Computed values

amorphous Ge0.25Si0.07Te0.68 / a learned potential / density: 5.078 g/cc / number density n: 28.608 atoms/nm³ / MCN: 2.715
BiSn2SbTe5 [P1, no. 1], 33% unlike-species pairs, P1 ordering / DFT-r2SCAN / density: 6.394 g/cc / average nearest-neighbor distance: 2.979 Å / lattice parameter a: 7.705 Å / b-axis length: 7.717 Å / c: 11.80 Å